Calculated properties

* cubic ScPtSb (110) on tetragonal CuInS2 (110): r²SCAN+rVV10 work of separation 1.22 J/m², shortest distance across 2.53 Å, interface dipole -0.811 eV
* Fm-3m ZrO2(111) on Imma SiB3(110): r²SCAN+rVV10 work of separation 1.99 J/m², shortest distance across 1.45 Å, interface dipole -1.27 eV
* monoclinic ZrSe3 (001) on monoclinic SrAl4O7 (100): r²SCAN+rVV10 work of separation 0.31 J/m², shortest distance across 2.95 Å, interface dipole 0.03 eV
* cubic LaMg (110) on InSe (0001) (P6_3/mmc): r²SCAN+rVV10 (remark: this method failed a lab check: work of separation) work of separation 1.52 J/m²
* cubic LuPd (100) on cubic NaCl (100), fit 2: r²SCAN+rVV10 (remark: this method failed a lab check: work of separation) work of separation 0.470 J/m²
* hcp Er (0001) on cubic SrS (100): r²SCAN+rVV10 (remark: this method failed a lab check: work of separation) work of separation 1.05 J/m²
* Fm-3m SrO(100) on I23 Bi12SiO20(100): r²SCAN+rVV10 work of separation 0.831 J/m², shortest distance across 2.20 Å, interface dipole -1.50 eV
* P63/mmc Na3As(10-10) on I-42m Zr3GeO8(103): r²SCAN+rVV10 work of separation 1.37 J/m², shortest distance across 2.18 Å, interface dipole -2.27 eV